DFT-r2SCAN run on Ru8Al7PdO32 in P-1 finished: maximum magnetic moment on an individual atom = 1.41 Bohr magnetons, volume magnetization μ0M = 0.00 T, energy gain of the FM state over the most stable alternative spin configuration = -138 meV per magnetic atom
DFT-r2SCAN run on ilmenite sodium antimonate finished: F_vib including zero-point energy at 50 K = 68 meV/atom, F_vib including zero-point energy at 100 K = 67 meV/atom, F_vib including zero-point energy at 200 K = 58 meV/atom, F_vib including zero-point energy at 298 K = 42 meV/atom, F_vib including zero-point energy at 600 K = -42 meV/atom, F_vib including zero-point energy at 1000 K = -209 meV/atom
DFT-r2SCAN run on In2AuPdBa(001) slab in P4/nmm, terminated by a half-occupied layer of Ba over In finished: vacuum work function = 2.16 eV
DFT-r2SCAN run on ordered W0.5Mo0.5O3 in Amm2 finished: K0 = 130 GPa
DFT-r2SCAN run on Ho2BiO2 in I4/mmm finished: Ho–O nearest-neighbor distance = 2.21 Å, Ho–Bi nearest-neighbor distance = 3.53 Å
r2SCAN with HSE06 band edges run on Tm4O7BCl in P21/c, N substituting for O, Wyckoff position 4e at (0.27, 0.11, 0.96) finished: number of unpaired electrons (q = +2) = 1, number of unpaired electrons (q = +1) = 0.00, number of unpaired electrons (q = 0) = 1, number of unpaired electrons (q = -1) = 0.00
HSE06+SOC run on YOF in Fddd, holes finished: maximum power factor divided by relaxation time at room temperature = 25 ×10¹⁰ W/(m K² s), maximum power factor divided by relaxation time at 600 K = 41 ×10¹⁰ W/(m K² s), maximum power factor divided by relaxation time at 900 K = 42 ×10¹⁰ W/(m K² s)
r2SCAN+U run on Cu2Mg3P3O12 in C2/c finished: energy above the convex hull = 0.0 meV/atom, volumetric mass density = 3.70 g/cm^3
r2SCAN+D3(BJ) run on InBi3S2Te4 in R3m finished: volumetric mass density = 7.133 g/cm^3, average nearest-neighbor distance = 2.946 Å, lattice parameter a = 4.202 Å, lattice constant c = 60.12 Å, average In-site bond length (3 nearest neighbors) = 2.655 Å
r2SCAN+rVV10 run on Ba2YAuO6 in Fm-3m, neutral O vacancy, 40-atom cell, from the pure elements finished: E_form = 1.93 eV
DFT-r2SCAN run on Al4MgY in Immm finished: first-neighbor distance r(Al–Al) = 2.66 Å, Mg–Al nearest-neighbor distance = 2.97 Å, Y–Al nearest-neighbor distance = 3.08 Å
DFT-r2SCAN run on BiRhO3 in Pnma finished: b-axis hole mass mh,b = 1.5 m_0, a-axis hole effective mass = 1.9 m_0, hole effective mass along the c axis = 1.9 m_0
DFT-r2SCAN run on VMnCuS4 in Imma, for T = 300 K (remark: metallic, and in good metals electrons carry most of the heat; the lattice part leaves out scattering by electrons, so may be too high) finished: κph = 6.8 W m⁻¹ K⁻¹, isotopically pure lattice thermal conductivity = 6.8 W m⁻¹ K⁻¹, κL at 100 nm grain size = 3.3 W m⁻¹ K⁻¹, phonon thermal diffusivity = 3.1 mm²/s, CV = 2.17 MJ/(m³ K), heat-capacity-weighted anharmonic phonon linewidth as a percentage of frequency = 2.2
r2SCAN with HSE06 band edges run on ordered CuIn0.5Al0.5Se2 in I-42m, In vacancy (remark: further charges may be stable) finished: transition level ε(+1/−1) measured from the VBM = 0.10 eV, transition level ε(+1/−1) measured down from the CBM = 1.07 eV, transition level ε(−1/−2) measured from the VBM = 0.40 eV, transition level ε(−1/−2) measured down from the CBM = 0.78 eV, transition level ε(−2/−3) measured from the VBM = 0.83 eV, transition level ε(−2/−3) measured down from the CBM = 0.35 eV
DFT-r2SCAN run on Au8Cu2Hf in C2/m finished: ħω_p = 4.14 eV, root-mean-square Fermi velocity = 6.76 ×10⁵ m/s, product of electrical resistivity ρ and carrier mean free path λ = 20.6 ×10⁻¹⁶ Ω m², minimum unscreened plasma frequency = 3.78 eV, max. plasma freq. = 4.43 eV, ρ × λ (best axis) = 17.4 ×10⁻¹⁶ Ω m²
r2SCAN+rVV10 shifted to the HSE06 gap run on C7H4N2O2Se in P21 finished: RI at 589 nm (almost normal to the bc plane) = 1.74, refractive index along the b axis at 589 nm = 2.20, n (λ = 589 nm, E at 6° to c) = 2.25
DFT-r2SCAN run on α-cadmium phosphide in P42/nmc finished: heat of formation = -0.15 eV per atom; vs expt.: formation enthalpy = -27.4 kcal/mol (298 K)
r2SCAN+rVV10 run on Hg3PCl3 in P-3m1 finished: energy above the convex hull = 37 meV/atom, cohesive energy Ec = 2.01 eV per atom, volumetric mass density = 6.69 g/cm^3, formation energy per atom including spin-orbit coupling = -0.622 eV per atom
DFT-r2SCAN run on Ti3FeIr2Ga2Al in Amm2 finished: N(EF) with SOC = 0.31 per eV per atom
r2SCAN+rVV10 run on santite (KB5O6(OH)4·2H2O) (remark: without LO-TO splitting) finished: highest phonon wavenumber at q = 0 (without LO–TO splitting) = 3523 cm⁻¹
DFT-r2SCAN run on GaRhRuSi in F-43m finished: K0 = 242 GPa
r2SCAN+rVV10 run on Sc3SiN in P4/mbm finished: computed VBM–CBM gap = 0.00 eV
DFT-r2SCAN run on MnCr2Se3S in Cm finished: hole effective mass at 30° from the normal to the ab plane = 0.96 m_0, b-axis hole mass mh,b = 1.6 m_0, mh* at 11° from [10−1] = 1.8 m_0
r2SCAN+rVV10 run on PaTl2KS4 in P2/m finished: valence-band hole effective mass at an angle of 7° to c = 0.41 m_0, b-axis hole mass mh,b = 0.90 m_0, hole mass 7° off the bc-plane normal = 3.3 m_0
DFT-HSE06 run on Zn2CuMgSe4(100) slab in I-42m, 11.2 Å thin film finished: CBM depth below vacuum = 3.69 eV
DFT-r2SCAN run on Mn3Ti3S8 in R-3m finished: C11 = 126 GPa, C12 = 54.0 GPa, C13 = 53.9 GPa, C33 = 133 GPa, C44 = 22.1 GPa, C14 = 7.2 GPa
r2SCAN+rVV10 run on Y2Mo4O15 in P21/c finished: cohesion energy = 6.21 eV per atom
r2SCAN+rVV10 run on Bi3La4Ba2N2 in I4/mmm (remark: metallic, and in good metals electrons carry most of the heat) finished: bulk-to-shear modulus ratio = 1.94, longitudinal elastic wave velocity (vl) = 3.53 km/s, transverse speed of sound = 1.95 km/s, average acoustic velocity = 2.17 km/s, Debye temperature θD = 204 K, κL,min = 0.41 W m⁻¹ K⁻¹
AM05 run on osmium disilicide in Fm-3m finished: wavenumber of the lowest-lying optical phonon at the Brillouin zone centre (negative if imaginary) = 250.6 cm⁻¹
DFT-r2SCAN run on PdNdSb2 in P4/nmm finished: small-sphere absorption in water over the 400–700 nm range = 20 μm²/μm³, small-sphere absorption in water over the 700–1350 nm range = 5.5 μm²/μm³
r2SCAN+U+rVV10 run on C2H6MnO6 in P21/c finished: bulk-to-shear modulus ratio = 2.25, longitudinal elastic wave velocity (vl) = 4.37 km/s, transverse speed of sound = 2.31 km/s, average acoustic velocity = 2.58 km/s, Debye temperature θD = 360 K, κL,min = 1.1 W m⁻¹ K⁻¹
PET-OMAD-S (machine-learned potential) run on Hf3SiO8 in I-42m (remark: without LO-TO splitting) finished: highest phonon wavenumber at q = 0 (without LO–TO splitting) = 830 cm⁻¹